First-principles data

formula & symmetry & method & unit cell volume [Å³] & number of formula units Z \\
\hline
triclinic C6F8O4 & P-1 & HSE06+D3 & 224.6 & 1 \\